First-principles data

According to r²SCAN, LaMg4Zn (#189) has a unscreened plasma energy of free electrons of 3.00 eV, a least unscreened plasma energy over polarisations of 2.08 eV, a lowest plasmon of 11.16 eV, a plasmonic quality −ε1/ε2 at 633 nm of 0.63, a sunlight absorbed by an opaque piece of 32 % and a daylight through a 10 nm film of 23 %.

According to r²SCAN, Ca2Pd5Zn2Ga (P4/mbm) has a unscreened plasma energy of free electrons of 4.34 eV, a least unscreened plasma energy over polarisations of 3.66 eV, a lowest plasmon of 10.14 eV, a plasmonic quality −ε1/ε2 at 633 nm of 0.71, a sunlight absorbed by an opaque piece of 37 % and a daylight through a 10 nm film of 37 %.

At the r²SCAN level, SrPdZn (#194) shows a unscreened plasma energy of free electrons of 5.30 eV, a least unscreened plasma energy over polarisations of 4.21 eV, a lowest plasmon of 6.63 eV, a plasmonic quality −ε1/ε2 at 633 nm of 0.58 and a sunlight absorbed by an opaque piece of 39 %.

According to r2SCAN+rVV10, Ba3Pd2Sb4 (#12) has a unscreened plasma energy of free electrons of 1.92 eV, a least unscreened plasma energy over polarisations of 1.28 eV, a lowest plasmon of 11.11 eV, a sunlight absorbed by an opaque piece of 59 %, a daylight through a 10 nm film of 34 % and a width of hyperbolic range of 0.00 eV.

At the r²SCAN level, Sr2Ag3In4Ga (#115) shows a unscreened plasma energy of free electrons of 5.19 eV, a least unscreened plasma energy over polarisations of 4.06 eV, a lowest plasmon of 10.73 eV, a plasmonic quality −ε1/ε2 at 633 nm of 0.92, a sunlight absorbed by an opaque piece of 32 % and a daylight through a 10 nm film of 35 %.

According to r²SCAN, Nb2RhCu (#123) has a unscreened plasma energy of free electrons of 6.33 eV, a lowest plasmon of 14.36 eV, a plasmonic quality −ε1/ε2 at 633 nm of 0.74, a sunlight absorbed by an opaque piece of 31 %, a daylight through a 10 nm film of 22 % and a width of hyperbolic range of 0.00 eV.

At the r²SCAN level, Sc5ZrZn4 (#123) shows a unscreened plasma energy of free electrons of 3.35 eV, a least unscreened plasma energy over polarisations of 2.03 eV, a lowest plasmon of 13.74 eV, a sunlight absorbed by an opaque piece of 46 %, a daylight through a 10 nm film of 29 % and a width of hyperbolic range of 0.00 eV.

At the r²SCAN level, BaIn4Sn3 (#123) shows a unscreened plasma energy of free electrons of 5.31 eV, a least unscreened plasma energy over polarisations of 1.98 eV, a lowest plasmon of 11.07 eV, a sunlight absorbed by an opaque piece of 34 %, a daylight through a 10 nm film of 18 % and a width of hyperbolic range of 0.00 eV.

At the r²SCAN level, Ni2RuRh (#119) shows a unscreened plasma energy of free electrons of 5.64 eV, a least unscreened plasma energy over polarisations of 3.32 eV, a lowest plasmon of 9.02 eV, a plasmonic quality −ε1/ε2 at 633 nm of 0.74, a sunlight absorbed by an opaque piece of 23 % and a daylight through a 10 nm film of 9 %.

According to r²SCAN, Pt6Zn8Ga (R-3) has a unscreened plasma energy of free electrons of 5.96 eV, a least unscreened plasma energy over polarisations of 5.63 eV, a lowest plasmon of 13.20 eV, a plasmonic quality −ε1/ε2 at 633 nm of 0.89, a sunlight absorbed by an opaque piece of 28 % and a daylight through a 10 nm film of 34 %.

At the r²SCAN level, ScRu4Sn3 (I4/mmm) shows a unscreened plasma energy of free electrons of 4.07 eV, a least unscreened plasma energy over polarisations of 3.64 eV, a lowest plasmon of 19.31 eV, a sunlight absorbed by an opaque piece of 53 %, a daylight through a 10 nm film of 24 % and a width of hyperbolic range of 0.00 eV.

According to r²SCAN, BaPtP2 (#10) has a unscreened plasma energy of free electrons of 1.81 eV, a least unscreened plasma energy over polarisations of 1.17 eV, a lowest plasmon of 12.70 eV, a sunlight absorbed by an opaque piece of 61 %, a daylight through a 10 nm film of 35 % and a width of hyperbolic range of 0.00 eV.